Within CHGNet 0.3.0 (machine-learned potential), La₂CoSnO₆ (space group Fm3̄m) is found to have a volume of the unit cell of 523.0 Å³, a number of formula units Z of 4 and a volume per atom of 13.07 Å³. Within GGA-PBEsol, In₂Se₃S₂ (space group Cm) is found to have a volume of the unit cell of 352.9 Å³ and a number of atoms in the cell of 14. Within PET-OMat-S (machine-learned potential), TiW₂NbO₈ (space group Cmm2) (remark: doubtful: it relaxed to a cell whose proportions differ from the given one's by over 8%) is found to have a volume of the unit cell (24 atoms) of 287.6 Å³. Within PET-OMat-S (machine-learned potential), Pt₃Hg₃In₂ (space group Pm) is found to have a volume of the unit cell of 171.3 Å³, a number of formula units Z of 1 and a volume per atom of 21.41 Å³.